{"formula": "hexagonal MgLi3", "sg": "P6_3/mmc", "xc": "DFT-PBEsol", "unit-cell volume (8 atoms) [Å³]": 158.3}
{"formula": "Ti3Pd4Sb4", "sg": "I-42m", "xc": "DFT-r2SCAN", "cell volume V (Z = 2) [Å³]": 465.3, "volume per atom [Å³]": 21.15}
{"formula": "Ta3CdP2S2", "sg": "P-62m", "xc": "DFT-r2SCAN", "unit cell volume (Z = 3) [Å³]": 435.8}
{"formula": "Nb2BS", "sg": "P63/mmc", "xc": "DFT-r2SCAN", "volume of the conventional unit cell (Z = 2) [Å³]": 113.7, "volume per atom [Å³]": 14.21}